DFT results

Q: What does DFT (r2SCAN) give for Ti7FeN2 (Fm-3m, No. 225) (remark: not the ground state)?
A: The volume of the unit cell is 560.0 Å³ and the number of atoms in the cell is 40.

Task: estimate the PET-OMat-S+D3(BJ) (machine-learned potential) result for CaMg2NP (P4/mmm, No. 123).
Answer: volume of the unit cell 80.82 Å³ and number of formula units Z 1

Q: What does r²SCAN+rVV10 give for Fr5BrF4 (C2/m, No. 12)?
A: The volume of the unit cell (20 atoms) is 643.2 Å³.

Q: What does DFT (r2SCAN) give for IrSn2 (Fm-3m, No. 225)?
A: The volume of the unit cell is 257.9 Å³ and the number of atoms in the cell is 12.

Q: What does PET-OMat-S (machine-learned potential) give for SnInO4 (I-4m2)?
A: The volume of the unit cell is 180.8 Å³ and the number of atoms in the cell is 12.

Q: What does DFT (r2SCAN) give for K2Li2TiSe4 (C222, No. 21)?
A: The volume of the unit cell is 489.4 Å³ and the number of formula units Z is 2.

Q: What does HSE12s give for NbVMo2 (Imm2, No. 44)?
A: The volume of the unit cell (Z = 2) is 122.4 Å³.

Task: estimate the optB88-vdW result for cubic BaZrO3 (Pm-3m, No. 221).
Answer: volume of the unit cell (5 atoms) 74.95 Å³

Q: What does PET-OMat-S (machine-learned potential) give for LaAlGe (P4/nmm)?
A: The volume of the unit cell (6 atoms) is 139.8 Å³ and the volume per atom is 23.30 Å³.

Q: What does DFT (PBEsol) give for Ca5Pd2 (C2/c)?
A: The volume of the unit cell is 807.0 Å³ and the number of atoms in the cell is 28.

Q: What does r²SCAN+rVV10 give for Tl3Ce3ZrSe8 (R-3m, No. 166)?
A: The volume of the unit cell (hexagonal axes) is 1425 Å³, the number of formula units Z is 3 and the volume per atom is 31.66 Å³.

Task: estimate the vdW-DF3-opt2 result for P2Se3 (P-3m1, No. 164).
Answer: volume of the unit cell (5 atoms) 106.3 Å³

Q: What does DFT (r2SCAN) give for Si2BON3 (R32)?
A: The volume of the unit cell (hexagonal axes) is 251.4 Å³ and the number of atoms in the cell is 21.

Task: estimate the hybrid DFT (HSE06) result for MgBr2 (P-3m1).
Answer: volume of the unit cell (3 atoms) 92.40 Å³

Task: estimate the PET-OMat-S (machine-learned potential) result for Zr12Ir2Te3Se (P-6, No. 174).
Answer: volume of the unit cell (18 atoms) 387.6 Å³

Task: estimate the hybrid DFT (HSE06) result for SnV2O6 (C2/c, No. 15).
Answer: volume of the unit cell (Z = 4) 411.6 Å³

Q: What does PET-MAD-S 1.6+D3(BJ) (machine-learned potential) give for Hf3S5Se (Cm, No. 8)?
A: The volume of the unit cell (18 atoms) is 412.5 Å³ and the volume per atom is 22.92 Å³.

Task: estimate the DFT (r2SCAN) result for YbUN2 (I4_1/amd, No. 141).
Answer: volume of the unit cell (16 atoms) 230.9 Å³

Task: estimate the DFT (PBEsol) result for TiIrSi2 (P2_1/m, No. 11).
Answer: volume of the unit cell 111.6 Å³ and number of atoms in the cell 8

Task: estimate the DFT (r2SCAN) result for Ag2FeF6 (C2/m, No. 12).
Answer: volume of the unit cell (18 atoms) 243.5 Å³

Task: estimate the DFT (PBEsol) result for Lu2GaAlO6 (Cm, No. 8).
Answer: volume of the unit cell (20 atoms) 229.8 Å³

Q: What does r²SCAN+U give for K2PuI4Br2 (C2/m, No. 12)?
A: The volume of the unit cell is 757.3 Å³ and the number of atoms in the cell is 18.

Q: What does PET-MAD-S 1.6 (machine-learned potential) give for HfTiSi (P4/nmm, No. 129)?
A: The volume of the unit cell (Z = 2) is 103.1 Å³.

Task: estimate the DFT (PBEsol) result for Al2In2NPAs2 (Pmm2).
Answer: volume of the unit cell (Z = 1) 166.8 Å³

Q: What does DFT (r2SCAN) give for BiBO3 (P2_1/c, No. 14)?
A: The volume of the unit cell (20 atoms) is 262.6 Å³.

Q: What does r²SCAN+rVV10 give for CoMnO3(OH) (Pm)?
A: The volume of the unit cell is 54.60 Å³, the number of atoms in the cell is 7 and the volume per atom is 7.800 Å³.

Q: What does DFT (r2SCAN) give for SrHfSb2 (R-3m)?
A: The volume of the unit cell (hexagonal axes, Z = 3) is 361.1 Å³.

Task: estimate the DFT (r2SCAN) result for Cs2AlVF6 (I4/mmm, No. 139).
Answer: volume of the unit cell 344.4 Å³, number of formula units Z 2 and volume per atom 17.22 Å³

Task: estimate the hybrid DFT (HSE06) result for IrNi6Ag (P4/mmm, No. 123).
Answer: volume of the unit cell (8 atoms) 98.54 Å³

Task: estimate the DFT (r2SCAN) result for La3P2Te (Immm, No. 71).
Answer: volume of the unit cell (12 atoms) 359.1 Å³

Q: What does r²SCAN+rVV10 give for Sn3S5 (P2_1/m, No. 11)?
A: The volume of the unit cell (32 atoms) is 771.8 Å³.

Task: estimate the DFT (r2SCAN) result for MgLaY (I4mm, No. 107).
Answer: volume of the unit cell (6 atoms) 190.5 Å³